First-principles data

crystal; space group; theory; remark; result
LiPF4; P-43m, No. 215; DFT-PBEsol; -; "unit cell volume (Z = 1) 80.86 Å³; volume per atom 13.48 Å³"
MnOs3; Pmma, No. 51; DFT (r2SCAN); -; unit cell volume (8 atoms) 109.4 Å³
Y2Sc2AlInN6; C2, No. 5; SevenNet-0 (machine-learned potential); -; "unit cell volume 298.8 Å³; number of formula units Z 2; volume per atom 12.45 Å³"
Tl2Pb2O3; I213, No. 199; r2SCAN+rVV10; -; volume of the unit cell (28 atoms) 656.3 Å³
CdGe2I6; P-3m1, No. 164; rev-vdW-DF2; -; cell volume V (Z = 1) 323.2 Å³
Mg5Co6Al; Immm, No. 71; hybrid DFT (HSE06); doubtful: the cell isn't fully relaxed; "unit-cell volume 375.5 Å³; number of atoms in the cell 24; volume per atom 15.65 Å³"
Y2Cu2Se; P-6m2, No. 187; PET-OMAD-S (machine-learned potential); -; cell volume V (Z = 1) 104.0 Å³
Mo2O3; R-3c; r2SCAN+U; -; "unit cell volume (hexagonal axes, 30 atoms) 361.2 Å³; volume per atom 12.04 Å³"
Sc6AsP4Bi; C2/m, No. 12; DFT (r2SCAN); -; "unit cell volume 490.6 Å³; number of formula units Z 2"
HfZr3TiO10; R3m, No. 160; DFT (r2SCAN); -; "unit cell volume (hexagonal axes) 476.2 Å³; number of atoms in the cell 45"
La2RuAlO6; P4/mmm, No. 123; PET-OMAD-S (machine-learned potential); -; unit cell volume (Z = 1) 116.1 Å³
L12-ordered Fe3Pt; -; vdW-DF3-opt2; -; "volume of the unit cell (4 atoms) 50.84 Å³; volume per atom 12.71 Å³"
Cs6LiTl5Sn7; P1, No. 1; DFT (r2SCAN); -; volume of the conventional unit cell (Z = 1) 776.7 Å³
Ag2Ge13O24; P21/c, No. 14; DFT (r2SCAN); -; "unit cell volume 813.5 Å³; number of formula units Z 2"
bismuth telluride; R-3m, No. 166; DFT-PBEsol; -; cell volume (hexagonal axes, 15 atoms) 484.1 Å³
GaAlP2; R3m, No. 160; GFN1-xTB (tight binding); -; unit-cell volume (hexagonal axes, 12 atoms) 263.0 Å³